First-principles data

According to r2SCAN+rVV10, RbAuS (space group Cmcm) has a conventional cell volume of 345.7 Å³ and a number of atoms in the cell of 12.
At the HISS level, BaCaTi2O6 (space group Pmm2) shows a conventional cell volume of 120.1 Å³ and a number of formula units Z of 1.